crystal; space group; functional; result
LaOBr; P4/nmm, tetragonal; DFT (PBEsol); "cell volume V 124.1 Å³; number of formula units Z 2; volume per atom 20.69 Å³"
Ag2BiCuF8; P-1, triclinic; r²SCAN+U; "cell volume V (12 atoms) 168.7 Å³; volume per atom 14.06 Å³"
Ca2AgAu; Pmc21, orthorhombic; r2SCAN meta-GGA; cell volume V (Z = 2) 206.6 Å³
HfSn3S3Se5; P3m1, trigonal; rev-vdW-DF2; "cell volume V 297.4 Å³; number of formula units Z 1"
Ti2ZrSe2Te4; P3m1; r²SCAN+rVV10; "cell volume V 249.8 Å³; number of formula units Z 1"
ScTiNi; Pnma, orthorhombic; r2SCAN meta-GGA; cell volume V (12 atoms) 200.8 Å³
Nd2VCrO6; P4/mmm; SevenNet-l3i5 (machine-learned potential); "cell volume V 120.4 Å³; number of atoms in the cell 10"
SrRu2P2; Fmmm, orthorhombic; r2SCAN meta-GGA; cell volume V (Z = 4) 368.1 Å³
BaCd2PAs; P4mm, tetragonal; r2SCAN meta-GGA; "cell volume V 150.7 Å³; number of atoms in the cell 5"
ordered ZnTe0.25Se0.75; P-43m, cubic; HSE06+D3; cell volume V (8 atoms) 187.8 Å³
Ti5TaRu6; Cmmm; PET-OMat-S (machine-learned potential); "cell volume V (24 atoms) 356.8 Å³; volume per atom 14.87 Å³"
KMo2F6; I-4m2, tetragonal; r²SCAN+U; cell volume V (Z = 2) 327.6 Å³
RbVCl6; F-43m, cubic; HSE06 hybrid DFT; cell volume V (Z = 4) 1026 Å³
K2Na2Gd4Nb2O13; C2/c, monoclinic; r2SCAN meta-GGA; "cell volume V 1351 Å³; number of formula units Z 4"
SrI2; Fm-3m, cubic; r²SCAN+rVV10; "cell volume V 506.8 Å³; number of formula units Z 4"
Ag2CuIn; Pmn21, orthorhombic; PET-OMAD-S (machine-learned potential); "cell volume V 130.8 Å³; number of atoms in the cell 8"
GeSi2O6; C2/c, monoclinic; HSE06 hybrid DFT; "cell volume V 391.3 Å³; number of atoms in the cell 36"
ScAgSn; P-6m2; DFT (PBEsol); "cell volume V 60.75 Å³; number of atoms in the cell 3"
Cs2PbClI3; Immm, orthorhombic; r2SCAN meta-GGA; "cell volume V 698.1 Å³; number of formula units Z 2"
Zr5Ge3; P63/mcm, hexagonal; vdW-DF2; "cell volume V (Z = 2) 339.2 Å³; volume per atom 21.20 Å³"
FeRh11Bi36; P-3; r²SCAN+rVV10; "cell volume V 1347 Å³; number of atoms in the cell 48"
CoTi2Se4; C2/m, monoclinic; SevenNet-0 (machine-learned potential); "cell volume V (Z = 2) 258.0 Å³; volume per atom 18.43 Å³"
RbAgTe; Pnma, orthorhombic; HSE06+D3; cell volume V (Z = 4) 342.0 Å³
AgCuCdGeSe4; I-4, tetragonal; r²SCAN+rVV10; "cell volume V 388.5 Å³; number of formula units Z 2"